Formula, Symmetry, Functional, Result
SnHg2ZnTe4, R3m, DFT-r2SCAN, unit cell volume (hexagonal axes) 673.5 Å³; number of atoms in the cell 24
Sr2ScTaO6, I4/m, DFT-r2SCAN, unit cell volume 261.9 Å³; number of atoms in the cell 20